First-principles data

Sn4ZrSTe9 (Cm) / rVV10 / theoretical band gap 0.00 eV
monoclinic LiTlMg2Cl6 (C2/c, #15) / r2SCAN+rVV10 / field gradient Vzz (Li) -0.054 ×10²¹ V/m² / field gradient's asymmetry (Li) 0.63 / quadrupole coupling size (Li) 0.052 MHz / highest NQR line (Li) 0.028 MHz / field gradient Vzz (Tl) -8.57 ×10²¹ V/m² / field gradient's asymmetry (Tl) 0.64
Ta4Mn (I4/m) / r2SCAN / elastic constant (C16) 8.4 GPa
cubic Cs2CdGeCl6 (Fm-3m, #225) / r2SCAN+rVV10 / volume 28.7 Å³/atom
amorphous Si30Te50S20 / r2SCAN+rVV10 (remark: a learned potential made the glass) / harmonic heat capacity (500 K) 0.304 J/(g K) / harmonic heat capacity (600 K) 0.308 J/(g K)
Zr3Ru2Rh (P4/mmm) / r2SCAN / resistivity times mean free path along worst axis 14.8 ×10⁻¹⁶ Ω m²
KCa4(BO3)3 (Ama2), F on O's site, site 4b at 0.25 0.03 0.59, in the growth that favours it most / r2SCAN with HSE06 band edges / formation energy with Fermi level at valence band top (charge +1) -2.77 eV / formation energy with Fermi level at valence band top (charge 0) 2.57 eV / formation energy with Fermi level at valence band top (charge -1) 7.36 eV
θ-Al2O3 (C2/m), Mg on Al's site next to a vacancy of Al / r2SCAN (remark: Mg_Al–v_Al can rearrange into a lower defect) / metastable transition level above valence band (0/-1) -0.03 eV
monoclinic C12H19BiN2O4S (Pc, #7) / r2SCAN+rVV10 / energy above hull 185 meV/atom / cohesive energy 4.47 eV/atom / density 2.08 g/cm³ / formation energy with spin-orbit coupling -0.274 eV/atom
(121) orthorhombic Sr3MgGe2 surface (Ibam, #72), terminated by Sr over Sr, from the bulk band edges / r2SCAN / surface ionization energy 2.15 eV
orthorhombic TiWP2 (Imm2, #44) / r2SCAN / colour CIELAB (L*) 77 / colour CIELAB (a*) -1 / colour CIELAB (b*) 4 / colour CIELAB (C*) 4
cubic YVF6 (Fm-3m, #225) / r2SCAN+U / energy above hull 53 meV/atom / density 3.03 g/cm³
tetragonal CaYMgZn (P4mm, #99) / r2SCAN / bulk modulus 39 GPa
tetragonal HgZnSn2As4 (I-4, #82) / PET-OMAD-S (machine-learned potential) / elastic constant C44 33.55 GPa / Poisson's ratio (Hill average) 0.306 / longitudinal speed of sound in a polycrystal 3.761 km/s / transverse speed of sound in a polycrystal 1.989 km/s / elastic Debye temperature 222.0 K
dravite tourmaline NaMg3Al6Si6O18(BO3)3(OH)4 / r2SCAN+SOC / r2SCAN gap with the coupling 5.62 eV
Ni5GaSe2 (I4/mmm) / r2SCAN+rVV10 / energy of formation -0.36 eV/atom
C40 CrSi2 (P6222, #180), -3% biaxial (0001) strain at constant perpendicular cell length / r2SCAN / lowest optical phonon at the zone centre (negative if imaginary) 216.4 cm⁻¹
(100) tetragonal CaAu2In2 surface (I4/mmm, #139), film 4.3 angstroms in thickness / r2SCAN / surface energy 0.74 J/m2
tetragonal CaCu2GeS4 (I-42m, #121) / r2SCAN / energy above hull 65 meV/atom / cohesive energy 4.06 eV/atom / density 3.74 g/cm³
YAu2 (I4/mmm) / r2SCAN / nearest neighbours (Au–Au) 2.98 Å / nearest neighbours (Y–Au) 3.02 Å
L12 Mn3Ir / r2SCAN / mean phonon frequency (Mn) 203 cm-1 / mean phonon frequency (Ir) 115 cm-1
Ca2Ga3 (Immm), (211) surface / r2SCAN / work function 3.17 eV
hexagonal Mg2Zn (P6222, #180) / r2SCAN / interband ε2 (0.5 eV) 204 / interband ε2 (0.75 eV) 111 / interband ε2 (1 eV) 58 / interband ε2 (1.25 eV) 36 / interband ε2 (1.5 eV) 26 / interband ε2 (2 eV) 14
tetragonal Ca2IrBiN (P4/mmm, #123) / r2SCAN / reflectance (450 nm) 44 % / reflectance (550 nm) 49 % / reflectance (633 nm) 51 % / reflectance (650 nm) 51 %